We ran r2SCAN+rVV10 and r2SCAN on CdSe [P6_3mc, no. 186] and found that its largest longitudinal piezoelectric stress constant is 0.29 C/m2, its maximum longitudinal piezoelectric coefficient d_33* is 6.8 pC/N, its maximum piezoelectric strain constant in shear is 11.2 pC/N, its hydrostatic piezoelectric strain coefficient (magnitude) is 0.2 pC/N, its highest longitudinal piezoelectric coefficient g is 75.5 mV m/N and its max. thickness-mode k² is 1.1 %. When Zn4P6N12S [I-43m, no. 217] is calculated with r²SCAN, the largest longitudinal piezoelectric stress constant is 0.13 C/m2, the maximum longitudinal piezoelectric coefficient d_33* is 0.6 pC/N, the maximum piezoelectric strain constant in shear is 1.1 pC/N, the hydrostatic piezoelectric strain coefficient (magnitude) is 0.0 pC/N, the highest longitudinal piezoelectric coefficient g is 8.9 mV m/N and the max. thickness-mode k² is 0.1 %. We ran r2SCAN+U+rVV10 and HSE06 on Fe(CO3)(O2) [P1, no. 1] and found that its largest longitudinal piezoelectric stress constant is 0.92 C/m2, its maximum longitudinal piezoelectric coefficient d_33* is 15.6 pC/N, its maximum piezoelectric strain constant in shear is 41.2 pC/N, its hydrostatic piezoelectric strain coefficient (magnitude) is 4.5 pC/N, its highest longitudinal piezoelectric coefficient g is 172 mV m/N and its max. thickness-mode k² is 6.5 %. When ScGeNbO6 [P4_2nm, no. 102] is calculated with r²SCAN, the largest longitudinal piezoelectric stress constant is 1.19 C/m2, the maximum longitudinal piezoelectric coefficient d_33* is 4.7 pC/N, the maximum piezoelectric strain constant in shear is 10.3 pC/N, the hydrostatic piezoelectric strain coefficient (magnitude) is 3.6 pC/N, the highest longitudinal piezoelectric coefficient g is 18.0 mV m/N and the max. thickness-mode k² is 1.6 %. We ran r²SCAN on MgAgAs-type LuNiSb and found that its largest longitudinal piezoelectric stress constant is 0.37 C/m2, its maximum longitudinal piezoelectric coefficient d_33* is 3.0 pC/N, its maximum piezoelectric strain constant in shear is 5.2 pC/N, its hydrostatic piezoelectric strain coefficient (magnitude) is 0.0 pC/N, its highest longitudinal piezoelectric coefficient g is 16.9 mV m/N and its max. thickness-mode k² is 0.4 %. We ran r²SCAN on Mg2MoO4(SeO3) [P2_1, no. 4] and found that its largest longitudinal piezoelectric stress constant is 0.34 C/m2, its maximum longitudinal piezoelectric coefficient d_33* is 10.3 pC/N, its maximum piezoelectric strain constant in shear is 12.9 pC/N, its hydrostatic piezoelectric strain coefficient (magnitude) is 6.8 pC/N, its highest longitudinal piezoelectric coefficient g is 159 mV m/N and its max. thickness-mode k² is 3.2 %. We ran r2SCAN+rVV10 and r2SCAN on ordered InTe0.5S2.5 [P1, no. 1] and found that its largest longitudinal piezoelectric stress constant is 1.11 C/m2, its highest longitudinal piezoelectric coefficient g is 311 mV m/N, its max. thickness-mode k² is 10.9 %, its maximum squared thickness-shear coupling factor is 17.7 %, its maximum effective transverse piezoelectric stress constant of a clamped thin film is 0.84 C/m2 and its energy harvesting figure of merit in the optimum orientation is 3.8 GPa. When ZnH4C4O4 [C2] is calculated with r²SCAN, the largest longitudinal piezoelectric stress constant is 0.40 C/m2, the hydrostatic piezoelectric strain coefficient (magnitude) is 9.3 pC/N, the max. thickness-mode k² is 6.7 %, the maximum squared thickness-shear coupling factor is 11.9 %, the maximum effective transverse piezoelectric stress constant of a clamped thin film is 0.12 C/m2 and the energy harvesting figure of merit in the optimum orientation is 0.38 GPa.